Task: estimate the MACE-MPA-0+D3(BJ) (machine-learned potential) result for a two-dimensional (2D) nanosheet of MoSSe [Imm2] (layer count 1).
Answer: cleavage energy 0.51 J/m²

Q: What does PET-OMat-S+D3(BJ) (machine-learned potential) give for a sheet of beta-HfNBr [R-3m] (1 layer)?
A: The cleavage energy is 0.32 J/m².

Task: estimate the PET-MAD-S 1.6+D3(BJ) (machine-learned potential) result for a two-dimensional (2D) nanosheet of ZrSn2PtSe8 [P2/m] (layer count 2).
Answer: cleavage energy 0.33 J/m²

Task: estimate the PBE+D3(BJ) result for a two-dimensional (2D) nanosheet of SnSSe [P-3m1] (layer count 4).
Answer: cleavage energy 0.37 J/m²

Task: estimate the PBE+D3(BJ) result for a two-dimensional (2D) nanosheet of 2H-tantalum disulphide (layer count 3).
Answer: cleavage energy 0.55 J/m²

Q: What does BLYP+D3(BJ) give for a two-dimensional (2D) nanosheet of ordered InSe0.5S0.5 [R3m] (layer count 1)?
A: The cleavage energy is 0.57 J/m².

Task: estimate the PBE+D3(BJ) result for a two-dimensional (2D) nanosheet of HfSTe [P3m1] (layer count 2).
Answer: cleavage energy 0.45 J/m²

Task: estimate the SevenNet-0+D3(BJ) (machine-learned potential) result for a sheet of InGaSSe [R3m] (4 layers).
Answer: cleavage energy 0.30 J/m²

Q: What does rev-vdW-DF2 give for a two-dimensional (2D) nanosheet of α-stannous selenide (layer count 4) (remark: doubtful)?
A: The cleavage energy is 0.46 J/m².

Q: What does rVV10 give for a two-dimensional (2D) nanosheet of 3R graphite (carbon) (layer count 3)?
A: The cleavage energy is 0.49 J/m².

Q: What does r2SCAN+rVV10 give for a two-dimensional (2D) nanosheet of B2O3 (diboron trioxide) [R-3c] (layer count 1)?
A: The cleavage energy is 0.30 J/m².

Q: What does PBE+D3(BJ) give for a two-dimensional (2D) nanosheet of TiSnSSe3 [Pm] (layer count 3)?
A: The cleavage energy is 0.40 J/m².

Task: estimate the PET-OMat-S+D3(BJ) (machine-learned potential) result for a two-dimensional (2D) nanosheet of ordered SnS1.5Se0.5 [Pm] (layer count 1).
Answer: cleavage energy 0.32 J/m²

Q: What does PBE+D3(BJ) give for a sheet of GaS [R-3m] (1 layer)?
A: The cleavage energy is 0.29 J/m².

Q: What does rev-vdW-DF2 give for a sheet of WO2F2 [Pmc21] (2 layers)?
A: The cleavage energy is 0.05 J/m².

Task: estimate the PET-MAD-S 1.6+D3(BJ) (machine-learned potential) result for a two-dimensional (2D) nanosheet of MoSTe [R3m] (layer count 4).
Answer: cleavage energy 0.59 J/m²